First-principles data

According to r²SCAN, TiFe6Al6 (011) (Immm, No. 71) (top layer a half-occupied layer of Fe, then 2 Al) has a Δz of surface Fe (positive away from the slab center) of -0.15 Å.

At the r²SCAN level, MgIrAsO6 (10-10) (P-31c, No. 163) (top layer AsO2 (out of IrAsO4), then IrO2 (out of IrAsO4) and Mg2O4) shows a Δz of surface O (positive away from the slab center) of 0.24 Å and a Δz of surface As (positive away from the slab center) of -0.39 Å.

According to r²SCAN, the (110) surface of MoPt2 (Immm) (ending in MoPt2 over MoPt2) has a Δz of surface Mo (positive away from the slab center) of -0.11 Å and a Δz of surface Pt (positive away from the slab center) of 0.00 Å.

At the r²SCAN level, Ag2RhF5 (010) (Cmcm, No. 63) (top layer 2 F, then 2 Ag) shows a Δz of surface F (positive away from the slab center) of -0.01 Å.

At the r²SCAN+rVV10 level, CaSn4Te5 (110) (I4/mmm, No. 139) (top layer CaSn4Te5, then CaSn4Te5) shows a Δz of surface Ca (positive away from the slab center) of -0.11 Å, a Δz of surface Sn (positive away from the slab center) of -0.14 Å and a Δz of surface Te (positive away from the slab center) of 0.00 Å.

At the r²SCAN level, orthorhombic perovskite BaHfS3 (001) (top layer 2 S, then S) shows a Δz of surface S (positive away from the slab center) of -0.12 Å.

At the r²SCAN level, the (31-2) surface of Mo3Al8 (C2/m) (ending in Mo3Al8 over Mo3Al8) shows a Δz of surface Mo (positive away from the slab center) of -0.14 Å.

At the r²SCAN level, spinel ZnIn2O4 (100) (top layer a half-occupied layer of Zn, then In2O4) shows a Δz of surface Zn (positive away from the slab center) of -0.87 Å.

According to r²SCAN, Ta12O29 (100) (C2/m, No. 12) (top layer a half-occupied layer of O, then Ta, O (out of TaO), a half-occupied layer of O, Ta (out of TaO), O, O, a half-occupied layer of O and Ta) has a Δz of surface O (positive away from the slab center) of -0.02 Å.

At the r²SCAN level, YMg2 Laves phase (10-10) (top layer a half-occupied layer of Mg, then 2 Mg and Y2Mg) shows a Δz of surface Mg (positive away from the slab center) of -0.27 Å.

At the r²SCAN level, YNiBC (001) (P4/nmm, No. 129) (top layer YC, then B) shows a Δz of surface Y (positive away from the slab center) of -0.03 Å and a Δz of surface C (positive away from the slab center) of 0.02 Å.

According to r²SCAN+U, Sc2V2O7 (100) (P-1, No. 2) (top layer O, then O and Sc) has a Δz of surface O (positive away from the slab center) of -0.01 Å.

According to r²SCAN, Cu2ZrIn (111) (Fm-3m, No. 225) (top layer a half-occupied layer of In, then Cu) has a Δz of surface In (positive away from the slab center) of -0.19 Å.

According to r²SCAN+rVV10, Bi3GaS6 (010) (Cmc21, No. 36) (top layer 2 S, then S and 3 Bi) has a Δz of surface S (positive away from the slab center) of 0.24 Å.

According to r²SCAN, AgScS2 (10-11) (P-3m1, No. 164) (top layer a half-occupied layer of Ag, then S) has a Δz of surface Ag (positive away from the slab center) of -1.14 Å.

At the r²SCAN level, cubic BaZrO3 (210) (Pm-3m, No. 221) (top layer a half-occupied layer of BaO, then ZrO2) shows a Δz of surface Ba (positive away from the slab center) of -0.28 Å and a Δz of surface O (positive away from the slab center) of -0.23 Å.

According to r²SCAN, Ba7Al13 (10-10) (P-3m1, No. 164) (top layer a half-occupied layer of Al, then Ba2Al3, 2 Al and Ba3Al) has a Δz of surface Al (positive away from the slab center) of -0.62 Å.

At the r²SCAN level, the (101) surface of LaRh2Ge2 (I4/mmm) (ending in half a plane of La over Rh) shows a Δz of surface La (positive away from the slab center) of -0.22 Å.

At the r²SCAN level, La2AuSn2 (010) (C2/m, No. 12) (top layer La2AuSn2, then La2AuSn2) shows a Δz of surface La (positive away from the slab center) of -0.14 Å and a Δz of surface Au (positive away from the slab center) of -0.17 Å.

At the r²SCAN+U level, melilite Sr2CoGe2O7 (100) (top layer a half-occupied layer of CoO, then O) shows a Δz of surface Co (positive away from the slab center) of -0.58 Å and a Δz of surface O (positive away from the slab center) of -0.69 Å.

At the r²SCAN level, ordered Sr0.75Ca0.25FeO3 (110) (Amm2, No. 38) (top layer 4 O, then Sr3CaFe4O4) shows a Δz of surface O (positive away from the slab center) of -0.22 Å.

At the r²SCAN+rVV10 level, alpha-HIO3 (001) (top layer O, then O) shows a Δz of surface O (positive away from the slab center) of 0.11 Å.

At the r²SCAN level, the (110) surface of rutile NbO2 (P42/mnm) (ending in O over Nb2O2) shows a Δz of surface O (positive away from the slab center) of -0.17 Å.

At the r²SCAN level, Y2MgHfO6 (111) (P21/c, No. 14) (top layer O, then 2 O, O and O) shows a Δz of surface O (positive away from the slab center) of -0.07 Å.